{"compound": "orthorhombic Ge7C", "space_group": "Amm2, #38", "method": "PET-MAD-S 1.6 (machine-learned potential)", "cell volume V (Z = 2) [Å³]": 335.5}
{"compound": "tetragonal Sc2Ni2B3C2", "space_group": "I4/mmm, #139", "method": "r²SCAN", "cell volume V (Z = 2) [Å³]": 188.8, "volume per atom [Å³]": 10.49}
{"compound": "tetragonal intermetallic LaRhGa3", "space_group": "I4mm, #107", "method": "r²SCAN", "cell volume V [Å³]": 197.9, "number of formula units Z": 2}
{"compound": "Sn2STe", "space_group": "P4/mmm", "method": "WC", "cell volume V [Å³]": 110.7, "number of atoms in the cell": 4, "volume per atom [Å³]": 27.67}
{"compound": "tetragonal molybdenum vanadium nitride MoV2N", "space_group": "P4/nmm, #129", "method": "r²SCAN", "cell volume V [Å³]": 92.93, "number of formula units Z": 2, "volume per atom [Å³]": 11.62}
{"compound": "tetragonal Fr2KSbH2F4", "space_group": "I4/mmm, #139", "method": "r2SCAN+D4", "cell volume V [Å³]": 430.8, "number of atoms in the cell": 20, "volume per atom [Å³]": 21.54}
{"compound": "tetragonal intermetallic Pd2ZrAl", "space_group": "P4/mmm, #123", "method": "r²SCAN", "cell volume V [Å³]": 64.40, "number of formula units Z": 1}
{"compound": "cubic scandium zirconium nitride Sc7ZrN8", "space_group": "Fm-3m, #225", "method": "r²SCAN", "cell volume V [Å³]": 732.2, "number of atoms in the cell": 64, "volume per atom [Å³]": 11.44}